Calculated properties

Q: What does r²SCAN give for CsNaBi (I4/mmm)?
A: The total magnetic moment per atom is 0.00 μB per atom.

Task: estimate the r²SCAN result for Ba2IrTaO6 (Fm-3m).
Answer: ⟨V_Bader⟩(Ba) 20.8 Å^3, ⟨V_Bader⟩(Ir) 12.9 Å^3, ⟨V_Bader⟩(Ta) 8.9 Å^3 and ⟨V_Bader⟩(O) 11.7 Å^3

Q: What does r²SCAN give for PtSeCl (P42/mmc)?
A: The density of states at the Fermi energy is 0.20 per eV per atom.

Task: estimate the r²SCAN result for Ni3PdZn4 (R-3m).
Answer: number of 3d electrons per nickel atom in filled states 9.1, barycentre of the filled part of the Ni 3d band referenced to the Fermi energy -1.82 eV, number of 4d electrons per palladium atom in filled states 9.6, barycentre of the filled part of the Pd 4d band referenced to the Fermi energy -3.73 eV, number of 3d electrons per zinc atom in filled states 10 and barycentre of the filled part of the Zn 3d band referenced to the Fermi energy -7.49 eV

Q: What does r2SCAN+rVV10 shifted to the HSE06 gap give for CaMg5Bi4 (P-3m1)?
A: The computed offset of the absorption onset above the band gap is 0.44 eV, the direct absorption edge (α = 10 μm⁻¹) is 1.86 eV, the direct contribution to the absorption coefficient at 589 nm is 18 per μm and the η_max of an ideal 0.5 μm thick solar cell (direct transitions only) is 11.8 %.

Q: What does r2SCAN+rVV10 with HSE06 band edges give for Ba4As2O (001) on top of Sr2GeSe4 (010)?
A: The valence band offset of Ba4As2O with respect to Sr2GeSe4 is 2.00 eV and the conduction band offset of Ba4As2O with respect to Sr2GeSe4 is 0.50 eV.

Q: What does SevenNet-0 (machine-learned potential) give for Hg2Cd3S4Te (R3m) (biaxially strained by +1.5% in the (10-10) plane)?
A: The strain-induced change in total energy is 2.285 meV atom⁻¹ and the half-trace of the in-plane stress tensor (compression negative) is 0.861 GPa.

Q: What does r²SCAN give for Zn2WMoN4 (P-6m2)?
A: The density of states effective mass for electrons is 1.7 mₑ, the effective density of states in the conduction band at 300 K is 5.7e+19 per cm³, the energy separation to the next conduction band is 1.02 eV, the mh is 0.75 mₑ, the hole DOS mass mdh is 0.74 mₑ and the Nv at 300 K is 1.6e+19 per cm³.

Q: What does r2SCAN+rVV10 shifted to the HSE06 gap give for CdZnTeSe (I212121)?
A: The refractive index extrapolated to infinite wavelength is 2.62, the ion-clamped dielectric constant is 6.87, the real part of the complex refractive index at 589 nm is 2.87, the long-wavelength birefringence is 0.014, the birefringence at a wavelength of 589 nm is 0.024 and the direct absorption edge (α = 1 μm⁻¹) is 1.70 eV.

Task: estimate the r2SCAN+rVV10 result for a Li2Se (111)/SrMg2Bi2 (0001) junction.
Answer: interfacial work of separation 0.441 J m-2, shortest interfacial contact distance 2.83 Å and interface dipole Δ -1.39 eV

Q: What does LDA give for In5PAs4 (Imm2) (remark: doubtful: it includes the strain energy of another functional's geometry)?
A: The ΔEf is -0.20 eV/atom.

Q: What does HSE06 give for Mg3Mn2HgTe6 (P3m1) (remark: not the ground state)?
A: The computed band-gap energy is 1.38 eV.